DFT results

compound, symmetry, theory, result
Li2IrCl6 (lithium hexachloroiridate(IV)), R-3, r2SCAN+rVV10, volume of the conventional unit cell (hexagonal axes) 552.4 Å³; number of atoms in the cell 27; volume per atom 20.46 Å³
InBiCl6, R-3, BEEF-vdW, volume of the conventional unit cell (hexagonal axes) 689.5 Å³; number of formula units Z 3; volume per atom 28.73 Å³
B2NP, Amm2, r2SCAN+rVV10, volume of the conventional unit cell (Z = 6) 301.4 Å³
9R metallic lithium, -, MACE-MPA-0 (machine-learned potential), "volume of the conventional unit cell (hexagonal axes, 9 atoms) 179.7 Å³"